DFT results

With r²SCAN+rVV10, we obtain for PbSe2 (Pa-3) a m*_DOS (electrons) of 3.8 mₑ, an effective density of states in the conduction band at 300 K of 1.8e+20 cm^-3, a gap to the next-higher conduction band of 0.00 eV, a m_h of 0.25 mₑ, a DOS effective mass m*_DOS (holes) of 0.52 mₑ and a valence band effective density of states N_v at 300 K of 9.4e+18 cm^-3.
With PBEsol+SOC, we obtain for UAuSb2 (P4/nmm) (remark: not the ground state; doubtful) a density of states N(E) averaged over approximately E_F ± 0.2 eV of 1.592 states/eV per atom, a largest single-site spin moment (m_max) of 1.617 μB and a maximum absolute site-resolved orbital moment m_orb of 2.358 μB.
Calculations on Pd3Ge (Cmcm) with r2SCAN yield an unscreened free-carrier plasma energy ħω_p of 5.39 eV, a smallest principal value of unscreened ħω_p of 4.88 eV, a lowest plasmon frequency of 19.51 eV, a plasmonic quality factor −ε_1/ε_2 at 633 nm of 0.40, a solar energy absorption of an opaque layer of 37 % and a visible transmittance T_vis at a film thickness of 10 nm of 30 %.
With HSE06, we obtain for Mg2Mn3O8 (P6_3mc) a theoretical bandgap energy of 3.12 eV.
With anisotropic Eliashberg theory in r²SCAN, we obtain for NiPdGe2 (P2_1/m) an anisotropic Eliashberg T_c (r2SCAN, with any spin-orbit correction) of 0.2 K.
With HISS, we obtain for the InGaS2 (010) surface (P2_1/m) (7.3 Å film) a theoretical smallest direct gap of 2.775 eV.
With optB86b-vdW, we obtain for ScCo2In (Fm-3m) an atomic volume of 14.6 Å³/atom.
With r2SCAN, we obtain for Ca2GdBiO6 (R3) a gadolinium 5d occupation number per atom of 1.2, a gadolinium 5d band centre (filled states only, valence band top at zero) of -2.03 eV, a gadolinium 4f occupation number per atom of 7.1, a gadolinium 4f band centre (filled states only, valence band top at zero) of -1.78 eV, a bismuth 6s occupation number per atom of 1.0 and a bismuth 6s band centre (filled states only, valence band top at zero) of -8.14 eV.
With r2SCAN, we obtain for V2Ir5Pt (Amm2) an unscreened free-carrier plasma energy ħω_p of 4.24 eV, a smallest principal value of unscreened ħω_p of 4.07 eV, a solar energy absorption of an opaque layer of 35 %, a visible transmittance T_vis at a film thickness of 10 nm of 7 %, a hyperbolic bandwidth of 0.00 eV and an average imaginary part of the interband relative permittivity (800–2500 nm) of 48.
Calculations on Ra2AgIO6 (Fm-3m) with r²SCAN shifted to the HSE06 gap yield a direct-transition absorption coefficient α(589 nm) of 0.47 per μm and a maximum theoretical PV efficiency for a 0.5-micrometer-thick absorber (direct absorption only) of 13.7 %.
Calculations on C12H10Cl2N2O6 (P-1) with r²SCAN+rVV10 yield a linear pressure coefficient of E_g of -70.9 meV/GPa, a theoretical change in band gap per unit volumetric strain of 1.32 eV, a theoretical derivative of the smallest direct gap with respect to ln V of 1.31 eV and a K of 18.6 GPa.
Calculations on Y3Sb2Se (Immm) with r²SCAN+rVV10 yield a CIE 1976 lightness of 65, an a* of -3, a yellowness (b*) of -3 and a colour coordinate C* (CIELAB) of 4.
Calculations on C14H11EuN2O11 (P-1) with r²SCAN+rVV10 yield an energy above the convex hull of 160 meV/atom, a cohesive energy E_c of 5.31 eV per atom and a mass per unit volume of 2.34 g/cm^3.
With r²SCAN+rVV10, we obtain for AgZnTe2 (I-42d) (at 300 K) (remark: metallic, and in good metals electrons carry most of the heat; the lattice part leaves out scattering by electrons, so may be too high) a κ_L ∥ a (within one 100 nm grain) of 1.3 W/mK, a lattice contribution to the thermal conductivity along b within one grain of size 100 nm of 1.3 W/mK and a grain-interior phonon thermal conductivity parallel to c at 100 nm grain size of 1.5 W/mK.
Calculations on Na2CdSnBr6 (R3) with r²SCAN+rVV10 shifted to the HSE06 gap yield a static refractive index n(0) of 2.02, an optical permittivity ε_opt of 4.10, an index of refraction at 589 nm of 2.13, a double refraction at long wavelengths of 0.001, a Δn at 589 nm of 0.004 and an Abbe number of 12.
Calculations on N-site P in Ta3Ga2N (P4_132) (25% P) with r²SCAN+SOC (remark: doubtful: the average over energy may be far from the value at the Fermi level itself, and can even change the other way) yield a density of states N(E) averaged over approximately E_F ± 0.4 eV of 0.394 states/eV per atom.
Calculations on ScZr2Pd2 (P4/mbm) with r2SCAN yield a bulk modulus B of 126 GPa.
Calculations on Ba2ZnBi2 (Ibam) (+1.2% uniaxial strain along [010]) with PBEsol (remark: doubtful: the gap is so narrow that the bands may be crossed or inverted) yield a theoretical smallest direct gap of 0.314 eV.
Calculations on V3As2O9 (P4bm) with r²SCAN+U+rVV10 yield an electron effective mass along [001] of 2.1 mₑ.
With r2SCAN, we obtain for CeEuOS2 (P4/nmm) a cerium 5d occupation number per atom of 1.4, a barycentre of the filled part of the Ce 5d band referenced to the Fermi energy of -4.13 eV, a cerium 4f occupation number per atom of 1.0, a barycentre of the filled part of the Ce 4f band referenced to the Fermi energy of -1.43 eV, a europium 5d occupation number per atom of 1.3 and a barycentre of the filled part of the Eu 5d band referenced to the Fermi energy of -2.94 eV.
Calculations on La3GaN (Imma) with r²SCAN+rVV10 yield an ε″ (interband, 0.5 eV) of 3.8, an ε″ (interband, 0.75 eV) of 23, an ε″ (interband, 1 eV) of 26, an ε″ (interband, 1.25 eV) of 35, an ε″ (interband, 1.5 eV) of 32 and an ε″ (interband, 2 eV) of 18.
Calculations on CaZnSnN2 (P2_1/m) with r2SCAN yield an atomic volume of 14.8 Å³/atom.
With TM, we obtain for the (101) surface of SrGaAlS4 (P4/nbm) (9.2 Å film) a surface ionization potential of 6.05 eV.
With r2SCAN, we obtain for Hf5Ti2B2 (P2_1/m) an atomic volume of 17.1 Å³/atom.
With r²SCAN+rVV10, we obtain for a TbNiSb(100) [F-43m]/Cu2CdSnTe4(001) [I-42m] junction a work of separation W_sep of 1.67 J/m2, a shortest interatomic distance across the interface of 2.58 angstrom and an interface dipole of -0.78 eV.
With r²SCAN+rVV10, we obtain for Rb2ZnNp2S6 (C2/m) a valence-band separation E_v1 − E_v2 within the VBM spin channel of 0.08 eV.
Calculations on IrAgCu6 (P4/mmm) with r2SCAN yield an atomic volume of 12.6 Å³/atom.
With r²SCAN+rVV10 shifted to the HSE06 gap, we obtain for In3AsSe3 (Pmn21) a n (E ∥ a, λ = 589 nm) of 2.94, a refractive index at 589 nm for light polarized along b of 3.14 and a refractive index n_c at 589 nm of 3.16.
With r2SCAN, we obtain for Ti2Nb5Pd (I4/mmm) an atomic volume of 17.2 Å³/atom.
Calculations on Co2HfNb4Se12 (C2/m) with r²SCAN+rVV10 yield a Bader volume averaged over Co sites of 11.2 Å³, a Bader volume averaged over Hf sites of 17.4 Å³, a Bader volume averaged over Nb sites of 13.3 Å³ and a Bader volume averaged over Se sites of 26.9 Å³.
With r2SCAN, we obtain for Sr2CuGa3 (Fmmm) a net magnetic moment μ of 0.00 μB/atom.
Calculations on NpOCl (R-3m) with HSE06 yield a theoretical bandgap energy of 2.32 eV.